Calculated properties

| crystal | symmetry | method | result |
|---|---|---|---|
| BHf2Se | R3m, rhombohedral | PBEsol | cell volume V (hexagonal axes, Z = 3) 197.8 Å³; volume per atom 16.48 Å³ |
| tau-AlMn | P4/mmm, tetragonal | PBEsol | unit cell volume (2 atoms) 25.49 Å³ |
| Mg3O4Zn | C2/m, monoclinic | r2SCAN | unit cell volume (16 atoms) 150.4 Å³ |
| KScTe2 | R-3m, rhombohedral | PET-OMat-S (machine-learned potential) | unit cell volume (hexagonal axes, Z = 3) 396.9 Å³ |
| Au5Y3 | P-62m, hexagonal | r2SCAN | volume of the unit cell 176.8 Å³; number of atoms in the cell 8 |
| Al3As3InP | Cm, monoclinic | MACE-MPA-0 (machine-learned potential) | conventional cell volume 383.8 Å³; number of formula units Z 2 |
| C3NY8 | R-3m, rhombohedral | r2SCAN | unit-cell volume (hexagonal axes) 812.5 Å³; number of atoms in the cell 36 |
| ZrTaCoSi2 | I-4m2 | mBEEF | conventional cell volume (10 atoms) 155.8 Å³ |
| Y4SbAsTe2 | P2/m | r2SCAN+rVV10 | unit cell volume 224.1 Å³; number of atoms in the cell 8; volume per atom 28.01 Å³ |
| AlGaLa2O6 | R-3, rhombohedral | MACE-MPA-0 (machine-learned potential) | unit cell volume (hexagonal axes) 349.3 Å³; number of formula units Z 3; volume per atom 11.64 Å³ |
| PbSe | Cmcm, orthorhombic | rev-vdW-DF2 | unit cell volume (8 atoms) 229.6 Å³; volume per atom 28.70 Å³ |
| SrCu2O3 | P4/mmm | r2SCAN | unit cell volume 155.3 Å³; number of atoms in the cell 12; volume per atom 12.94 Å³ |
| Mo4TaW | Cmmm, orthorhombic | PBEsol | unit cell volume (Z = 2) 188.5 Å³ |
| AlB3P2Sb2 | Cmm2 | r2SCAN | volume of the conventional unit cell (Z = 2) 272.8 Å³ |
| B3Ir2Mg4 | C2/m, monoclinic | r2SCAN | unit cell volume (18 atoms) 255.4 Å³ |
| PdSi4Ti | R-3m, rhombohedral | PBEsol | cell volume (hexagonal axes) 282.5 Å³; number of formula units Z 3; volume per atom 15.69 Å³ |
| Bi4Cu3Nd3 | I-43d, cubic | PBE | volume of the unit cell 1002 Å³; number of formula units Z 4; volume per atom 25.04 Å³ |
| Ba3ZnAs2O | P4/mmm | HSE06 | cell volume V 233.8 Å³; number of formula units Z 1 |
| NO2SrTa | P4mm, tetragonal | r2SCAN | cell volume V 67.72 Å³; number of atoms in the cell 5 |
| ZrNbC2 | R-3m | r2SCAN | cell volume (hexagonal axes) 145.0 Å³; number of formula units Z 3 |
| CaNa2O12Sb4 | R-3, rhombohedral | r2SCAN | volume of the conventional unit cell (hexagonal axes) 750.7 Å³; number of atoms in the cell 57 |
| Cs2Sr2SbAs | P4mm | PET-OMAD-S (machine-learned potential) | cell volume V 257.4 Å³; number of formula units Z 1 |
| Cu2CdSiS2Te2 | C2 | AM05+U | cell volume V (Z = 2) 366.0 Å³ |
| Cl3CrNa | C222_1, orthorhombic | r2SCAN+U+rVV10 | volume of the unit cell 468.8 Å³; number of formula units Z 4 |